Calculated properties

Compound & Symmetry & Functional & Remark & Result \\
\hline
Pt4GeSi3 & Pm & PBE & - & cell volume 127.0 Å³; number of atoms in the cell 8 \\
LaPd2Hg2 & Fmmm & HSE06 & - & unit cell volume 451.1 Å³; number of atoms in the cell 20 \\
monoclinic Co$_{2}$SbAsSe$_{2}$ & P2$_{1}$ & HSE06 & - & unit-cell volume 201.0 Å³; number of formula units Z 2; volume per atom 16.75 Å³ \\
cubic TiZrBa$_{2}$O$_{6}$ & Fm$\bar{3}$m & PBEsol & - & conventional cell volume 540.7 Å³; number of atoms in the cell 40; volume per atom 13.52 Å³ \\
YMnFeO4 & C2/m & r2SCAN & - & cell volume (Z = 4) 352.8 Å³; volume per atom 12.60 Å³ \\
cubic MoSI & F$\bar{4}$3m & r2SCAN & - & volume of the conventional unit cell 1148 Å³; number of atoms in the cell 48; volume per atom 23.92 Å³ \\
TaSbO3 & I-4 & r2SCAN+D4 & - & cell volume V 608.8 Å³; number of atoms in the cell 40 \\
Ra2Sc2O5 & Pbam & r2SCAN & - & conventional cell volume 295.9 Å³; number of formula units Z 2; volume per atom 16.44 Å³ \\
Na2Sr2N & P-3m1 & r2SCAN+rVV10 & - & unit cell volume (Z = 2) 329.6 Å³ \\
Sc2MnRu2Sn & P-3m1 & r2SCAN+rVV10 & - & volume of the unit cell (Z = 1) 99.27 Å³; volume per atom 16.55 Å³ \\
orthorhombic Al$_{5}$N$_{2}$P$_{2}$As & Imm2 & LDA & - & volume of the unit cell (20 atoms) 312.9 Å³; volume per atom 15.65 Å³ \\
tetragonal CHN & - & LDA & doubtful: it relaxed to a cell whose proportions differ from the given one's by over 8% & unit cell volume 63.22 Å³; number of atoms in the cell 6 \\
cubic PuRb$_{2}$Cl$_{6}$ & Fm$\bar{3}$m & HSEsol & - & volume of the unit cell 1100 Å³; number of atoms in the cell 36; volume per atom 30.55 Å³ \\
W3Mn & Cmmm & r2SCAN+rVV10 & - & volume of the conventional unit cell (8 atoms) 120.0 Å³ \\
tetragonal Ni$_{5}$Fe$_{2}$Cr & I4/mmm & PBEsol & doubtful & unit-cell volume 171.9 Å³; number of formula units Z 2 \\
Y2CuLiC & P4/mmm & HSE06 & - & unit cell volume (5 atoms) 96.57 Å³ \\